1. zincblende CdO: r²SCAN unit cell volume 131.9 Å³, number of formula units Z 4
2. Pb2Sb2O5 [P-3m1]: rVV10 volume of the unit cell 154.1 Å³, number of formula units Z 1
3. ordered Hg0.8Zn0.2Te [P1]: GGA-PBEsol conventional cell volume 331.6 Å³, number of atoms in the cell 10
4. AgFe2GaTe4 [C2]: PET-OMat-S (machine-learned potential) conventional cell volume 479.9 Å³, number of atoms in the cell 16
5. ordered K0.5Li0.5TaO3 [Cmmm]: MACE-MPA-0+D3(BJ) (machine-learned potential) unit cell volume (20 atoms) 248.6 Å³
6. Nb2Ir2GaSb [I-42d]: r²SCAN conventional cell volume (24 atoms) 455.0 Å³, volume per atom 18.96 Å³
7. YScAl2N4 [Pmmm]: GGA-PBEsol unit cell volume 87.27 Å³, number of atoms in the cell 8
8. BaSrCu10 [Pmmm]: r²SCAN unit cell volume 193.7 Å³, number of formula units Z 1
9. Li2MnSiO4 [P21]: r2SCAN+U conventional cell volume 171.0 Å³, number of atoms in the cell 16, volume per atom 10.69 Å³
10. rocksalt YS: r²SCAN unit cell volume (Z = 4) 168.5 Å³
11. CdHSF [P63mc]: r2SCAN+rVV10 volume of the unit cell 154.2 Å³, number of formula units Z 2, volume per atom 19.27 Å³
12. Cs2SiH6 [Fm-3m]: DFT-LDA unit cell volume (36 atoms) 546.8 Å³, volume per atom 15.19 Å³